Simulation summary

- In2GaAl2N5 in I-4m2: PBEsol softest optical mode frequency at q = 0 (negative if unstable) 85.70 cm⁻¹, linear CTE α_avg (300 K) 3.414 ×10⁻⁶ K⁻¹, Grüneisen parameter at 300 K 0.738, C_P(T = 300 K) 177.5 J/(mol K), entropy at 298.15 K 172.3 J/(mol K)
- Ir3Ga in I4/mcm: PET-OMAD-S (machine-learned potential) softest optical mode frequency at q = 0 (negative if unstable) 75.60 cm⁻¹, linear CTE α_avg (300 K) 7.291 ×10⁻⁶ K⁻¹, Grüneisen parameter at 300 K 2.248, C_P(T = 300 K) 96.16 J/(mol K), entropy at 298.15 K 139.12 J/(mol K)
- B2AsBi in P-4m2: PBEsol softest optical mode frequency at q = 0 (negative if unstable) 125.7 cm⁻¹, linear CTE α_avg (300 K) 5.154 ×10⁻⁶ K⁻¹, CTE perpendicular to c at 300 K 5.243 ×10⁻⁶ K⁻¹, linear thermal expansion coefficient parallel to the c axis at 300 K 4.974 ×10⁻⁶ K⁻¹, Grüneisen parameter at 300 K 0.882, C_P(T = 300 K) 75.28 J/(mol K)
- Al4AsSb3 in P-4m2: PBEsol softest optical mode frequency at q = 0 (negative if unstable) 55.34 cm⁻¹, linear CTE α_avg (300 K) 4.009 ×10⁻⁶ K⁻¹, Grüneisen parameter at 300 K 0.507, C_P(T = 300 K) 181.60 J/(mol K), entropy at 298.15 K 256.24 J/(mol K)
- Sc3ZrO in Pm-3m: PBEsol softest optical mode frequency at q = 0 (negative if unstable) 159.8 cm⁻¹, linear CTE α_avg (300 K) 10.52 ×10⁻⁶ K⁻¹, Grüneisen parameter at 300 K 1.380, C_P(T = 300 K) 120.05 J/(mol K), entropy at 298.15 K 149.00 J/(mol K)
- CdAs2 in I4122: PET-OMAD-S (machine-learned potential) softest optical mode frequency at q = 0 (negative if unstable) 46.10 cm⁻¹, linear CTE α_avg (300 K) 6.949 ×10⁻⁶ K⁻¹, Grüneisen parameter at 300 K 0.521, C_P(T = 300 K) 71.79 J/(mol K), entropy at 298.15 K 122.40 J/(mol K)
- TiNiSi in F-43m: PBEsol softest optical mode frequency at q = 0 (negative if unstable) 304.1 cm⁻¹, linear CTE α_avg (300 K) 7.128 ×10⁻⁶ K⁻¹, Grüneisen parameter at 300 K 1.429, C_P(T = 300 K) 65.16 J/(mol K), entropy at 298.15 K 63.96 J/(mol K), linear birefringence (e-ray index minus o-ray index) 0.000
- RhAsTe in P213: PET-OMAD-S (machine-learned potential) softest optical mode frequency at q = 0 (negative if unstable) 91.47 cm⁻¹, linear CTE α_avg (300 K) 8.472 ×10⁻⁶ K⁻¹, Grüneisen parameter at 300 K 1.567, C_P(T = 300 K) 71.25 J/(mol K), entropy at 298.15 K 95.91 J/(mol K)